PuGa3 (Pm-3m) was studied in r²SCAN, where its net magnetic moment equals 0.00 μB per formula unit.
BaO$_6$PbRu$_2$ (P4/mmm) was studied in GGA-PBE (remark: another spin order may be lower), where its magnetic moment per formula unit equals 3.07 μB.